First-principles data

r2SCAN + spin-orbit coupling gives Sr2Mg2P3 [C2/m, No. 12] (remark: The undoped crystal's own electrons and holes change the coefficient by 10 μV/K or more up to 10¹⁹ per cm³ at 900 K, and the second set's often at heavier doping and lower temperature too. Those values hang on the gap, and on giving electrons and holes the same relaxation time. r2SCAN usually makes a gap too narrow. HSE06 gives these bands a gap of 1.10 eV) an intrinsic conductivity per unit relaxation time (σ/τ) along the best-conducting principal axis at T = 600 K of 0.0093 ×10¹⁸ per Ω m s, an intrinsic conductivity per unit relaxation time (σ/τ) along the best-conducting principal axis at T = 900 K of 0.18 ×10¹⁸ per Ω m s, a second-largest eigenvalue of the σ/τ tensor at zero doping and 600 K of 0.0028 ×10¹⁸ per Ω m s, a second-largest eigenvalue of the σ/τ tensor at zero doping and 900 K of 0.050 ×10¹⁸ per Ω m s, an undoped σ/τ along the least conducting axis at 600 K of 0.00084 ×10¹⁸ per Ω m s and an undoped σ/τ along the least conducting axis at 900 K of 0.014 ×10¹⁸ per Ω m s. r2SCAN + spin-orbit coupling predicts that Te3Se4 [C2/m, No. 12] (remark: The undoped crystal's own electrons and holes change the coefficient by 10 μV/K or more up to 10²¹ per cm³ at 300 K, up to 10²¹ at 600 K and up to 10²¹ at 900 K, and the second set's often at heavier doping and lower temperature too. Those values, of which some even have their sign reversed, hang on the overlap, and on giving electrons and holes the same relaxation time. r2SCAN can close a real gap. HSE06 gives these bands no gap) has an undoped conductivity σ divided by scattering time τ at 300 K of 86 ×10¹⁸ per Ω m s, an undoped conductivity σ divided by scattering time τ at 600 K of 83 ×10¹⁸ per Ω m s and an undoped conductivity σ divided by scattering time τ at 900 K of 80 ×10¹⁸ per Ω m s.